Calculated properties

crystal; symmetry; functional; remark; energy relative to the wurtzite structure [meV/atom]
cubic zinc(II) selenide; -; PBE; -; -4.52
hexagonal cadmium sulphide (CdS); P6_3/mmc; PBE; doubtful: it includes the strain energy of another functional's geometry; 177.2
cubic beryllia (BeO); Fm-3m; PBEsol; -; 431.4